Computed values

r2SCAN gives the tetragonal SmOCl (001) surface in P4/nmm (top layer Cl, then Sm) (remark: 4f levels left out) an average surface stress (fxx + fyy)/2 (positive in tension) of 1.9 N/m.
r2SCAN gives the trigonal Zr₂TiC₃ (101̄2) surface in P3̄m1 (top layer Zr₂TiC₃, then Zr₂TiC₃) an average surface stress (fxx + fyy)/2 (positive in tension) of 3.2 N/m.